AuCuIn2 [P-6m2, hexagonal]
functional: r2SCAN meta-GGA
formation energy: 0.02 eV per atom

Ni2Pd3Pt3 [Immm, orthorhombic]
functional: HSE06 hybrid DFT
calculated band gap: 0.00 eV

Na2HgSiTe4 [I-42m, tetragonal]
functional: GGA-PBEsol
formation energy: -0.34 eV per atom

Pd5Sn [C2/m, monoclinic]
functional: MACE-MPA-0 (machine-learned potential)
lowest optical phonon at the zone centre (negative if imaginary): 71.13 cm⁻¹

C12H24N6O6S4 [P-1, triclinic]
functional: r²SCAN+SOC
r2SCAN gap with the coupling: 3.69 eV

Fe7Ni2(01-11) surface [P-3m1, trigonal]
functional: r2SCAN meta-GGA
work function: 3.84 eV

MgGa3(111) surface [Pm-3m, cubic], 9.5 Å film
functional: BEEF-vdW
remark: doubtful: it includes the strain energy of another functional's geometry
surface energy: 0.50 J/m²

V3Rh2Ir [Cmmm, orthorhombic]
functional: r2SCAN meta-GGA
plasma frequency: 3.99 eV
rms Fermi velocity: 3.13 ×10⁵ m/s
resistivity times mean free path: 11.0 ×10⁻¹⁶ Ω m²
lowest plasma frequency: 3.79 eV
highest plasma frequency: 4.24 eV
resistivity times mean free path along best axis: 10.1 ×10⁻¹⁶ Ω m²